Calculated properties

IrPTe (space group Pbca), Se on P's site, in the growth that favours it most by r2SCAN with HSE06 band edges (remark: further charges may be stable) => formation energy with Fermi level in mid gap 0.54 eV
ZrO₂ (space group Pca2₁), arsenic atom occupying a zirconium lattice site (As_Zr), under the most favorable growth conditions for the defect by r2SCAN with HSE06 band edges => formation energy with Fermi level in mid gap 1.17 eV
CdCON₂H₄Cl₂ (space group P1̄), chlorine interstitial (Clᵢ), assuming phase equilibrium with the bulk decomposition products by r2SCAN+rVV10 with HSE06 band edges => formation energy with Fermi level in mid gap 2.23 eV
ordered MgSe₀.₂S₀.₈ (space group I4/mmm), sulfur vacancy (V_S), 4e site at (0, 0, 0.1), most favorable growth conditions for the defect by r2SCAN with HSE06 band edges (remark: further charges may be stable) => formation energy with Fermi level in mid gap 0.07 eV